OFR2 run on PbGe4 (R3m, #160) finished: density of states within about 0.2 eV of the Fermi level = 0.102 states/eV per atom
r²SCAN with HSE06 band edges run on K3VO3S (P21/m), K vacancy, site 2e at 0.72 0.25 0.22 (remark: further charges may be stable) finished: unpaired electrons (charge 0) = 1, unpaired electrons (charge -1) = 0.00
r²SCAN+SOC run on Au4Si (C2221), (110) surface, 14.0 Å film (remark: doubtful: it includes the strain energy of another functional's geometry) finished: surface energy = 0.91 J/m2
r²SCAN+rVV10 shifted to the HSE06 gap run on CeS3 (Cmcm, #63) finished: refractive index at 589 nm (along a) = 3.09, refractive index at 589 nm (along b) = 2.78, refractive index at 589 nm (along c) = 3.85